With r²SCAN, harmonic, we obtain for K2HI2O6Cl (Pca21) an upper-to-lower edge frequency ratio of the lowest phonon band gap (r2SCAN, 1 if no gap) of 1.05, an ω_max (r2SCAN) of 3067 cm⁻¹, a lowest Γ-point optical phonon frequency (r2SCAN, negative if imaginary) of 36 cm⁻¹, a r2SCAN I-projected mean phonon frequency ⟨ω⟩ of 187 cm⁻¹, a single-axis r.m.s. atomic displacement √⟨u²⟩ of I at T = 298 K (r2SCAN meta-GGA) of 0.111 Å and a single-axis r.m.s. atomic displacement √⟨u²⟩ of I at T = 0 K (r2SCAN meta-GGA) of 0.0394 Å.